DFT results

Ca3Th2ZrP6 [C2/m, #12] | r2SCAN | volume 24.3 Å³/atom